Computed values

## LaSi3N5 in P212121, (010) surface, ending in N over Si, from the bulk band edges
HSE06 hybrid DFT results
conduction band minimum below the vacuum level: 1.16 eV

## Rb2Cu(H2P2O7)2·2H2O in P-1, (010) surface, ending in half a plane of O over H, from the bulk band edges
HSE06 hybrid DFT results
conduction band minimum below the vacuum level: 3.88 eV

## CoMgBaF6 in #15, (111) face, outermost layer F, subsurface F and Mg, from the bulk band edges
HSE06 hybrid DFT results
conduction band minimum below the vacuum level: 1.69 eV

## GaSO4F in #15, (11-1) face, outermost layer O, subsurface S, O and 2 O, from the bulk band edges
HSE06 hybrid DFT results
conduction band minimum below the vacuum level: 5.26 eV

## MoLi2O4 in #148, (10-11) face, outermost layer O (out of LiO), subsurface Li, Li, O, Mo, O, O and O, from the bulk band edges
r2SCAN meta-GGA results
conduction band minimum below the vacuum level: 3.15 eV

## La2Zn2SbAsO2 in P4mm, (100) surface, ending in LaZnSbO over LaZnAsO, from the bulk band edges
HSE06 hybrid DFT results
conduction band minimum below the vacuum level: 3.02 eV

## gamma-In2Se3, (11-20) face, outermost layer Se, subsurface Se and In6Se6, from the bulk band edges
r2SCAN+rVV10 results
conduction band minimum below the vacuum level: 4.64 eV
experiment: In2Se3 (α): surface electron affinity 3.6 eV (nanostructure, 57 nm thick nanosheet)

## orthorhombic CaCsI3, (001) face, outermost layer 2 I, subsurface I, from the bulk band edges
r2SCAN+rVV10 results
conduction band minimum below the vacuum level: 2.46 eV

## spurrite (Ca5Si2O11C), (100) face, outermost layer a half-occupied layer of Ca, subsurface O, O, C, 2 O, O, Ca, Si, Ca, 2 O, 2 O, Ca, Si, Ca, O, 2 O, C, O, O, 2 Ca and O, from the bulk band edges
r2SCAN meta-GGA results
conduction band minimum below the vacuum level: -1.09 eV

## ZnAg2SiO4 in #82, (110) face, outermost layer a half-occupied layer of AgZn, subsurface O, from the bulk band edges
r2SCAN meta-GGA results
conduction band minimum below the vacuum level: 4.95 eV

## GaCdAgTe3 in #8, (010) face, 4.4 Å thick film
HISS+SOC results
conduction band minimum below the vacuum level: 3.10 eV

## AgNaF4 in #140, (100) face, outermost layer 2 F, subsurface NaAg, from the bulk band edges
r2SCAN meta-GGA results
conduction band minimum below the vacuum level: 7.23 eV

## La2CaSe4 in #122, (100) face, outermost layer a half-occupied layer of Ca, subsurface 2 Se, from the bulk band edges
HSE06 hybrid DFT results
conduction band minimum below the vacuum level: 2.37 eV

## SnHfS3Se in #44, (110) face, 15.6 Å thick film
r2SCAN meta-GGA results
conduction band minimum below the vacuum level: 5.38 eV

## MgCdS2 in P-4m2, (100) surface, ending in MgCdS2 over MgCdS2, from the bulk band edges
HSE06 hybrid DFT results
conduction band minimum below the vacuum level: 3.81 eV

## In5NAs3Sb in #160, (11-20) face, 8.4 Å thick film
r2SCAN meta-GGA results
conduction band minimum below the vacuum level: 4.41 eV

## Al4GaP4As in #8, (010) face, 7.8 Å thick film
r2SCAN+D4 results
conduction band minimum below the vacuum level: 4.22 eV

## Ca2MgPAs in Cmc21, (110) surface, 12.2 Å film
HISS results
conduction band minimum below the vacuum level: 1.96 eV

## C12H10Cl3N2Sb in P-1, (1-10) surface, ending in H over Cl, from the bulk band edges
r2SCAN+rVV10 results
conduction band minimum below the vacuum level: 3.81 eV

## HfSeH2 in #166, 2D slab, layer count 3
DFT (PBEsol) results
conduction band minimum below the vacuum level: 4.77 eV

## SrCaMo2O8 in I-4m2, (110) surface, ending in 2 O over CaMo, from the bulk band edges
r2SCAN meta-GGA results
conduction band minimum below the vacuum level: 4.15 eV

## PtSnHfSe6, neutral Se antisite on the Pt site in a sheet, 36-site supercell
HSEsol results
conduction band minimum below the vacuum level: 4.92 eV

## ZnPr2BaO5 in #140, (112) face, outermost layer a half-occupied layer of Zn2O2, subsurface O, from the bulk band edges
HSE06 hybrid DFT results
remark: 4f levels left out
conduction band minimum below the vacuum level: 1.12 eV

## CdBr2, sheet, two layers, turned 180°, Br over Cd
rev-vdW-DF2 results
conduction band minimum below the vacuum level: 4.43 eV

## Gd3CI3 in #11, (100) face, outermost layer 2 I, subsurface Gd, from the bulk band edges
HSE06 hybrid DFT results
conduction band minimum below the vacuum level: 2.96 eV

## Sr8Bi4OF2 in I4/mmm, (103) surface, ending in half a plane of SrO over Sr, from the bulk band edges
r2SCAN+rVV10 results
conduction band minimum below the vacuum level: 1.15 eV

## beta-Si3N4, (11-20) face, outermost layer a half-occupied layer of N, subsurface Si, from the bulk band edges
HSE06 hybrid DFT results
conduction band minimum below the vacuum level: 0.87 eV
experiment: Si3N4 (amorphous): surface electron affinity 2.1 eV

## rocksalt AlN, (210) face, outermost layer AlN, subsurface AlN, from the bulk band edges
HSE06 hybrid DFT results
conduction band minimum below the vacuum level: -0.46 eV
experiment: AlN (phase not stated): surface electron affinity 1.9 eV (clean surface, approximate)

## SrNiRuO6 in C2, (021) surface, ending in O over 2 O, from the bulk band edges
HSE06 hybrid DFT results
conduction band minimum below the vacuum level: 6.33 eV

## IrCuK2H6 in #164, (11-20) face, 11.3 Å thick film
r2SCAN+D3(BJ) results
conduction band minimum below the vacuum level: 1.78 eV

## YbHCl in #129, (103) face, outermost layer YbCl, subsurface H, from the bulk band edges
r2SCAN meta-GGA results
conduction band minimum below the vacuum level: 2.03 eV

## delafossite CuSmO2, (01-15) face, outermost layer a half-occupied layer of SmO2, subsurface Cu, from the bulk band edges
r2SCAN meta-GGA results
remark: 4f levels left out
conduction band minimum below the vacuum level: 2.41 eV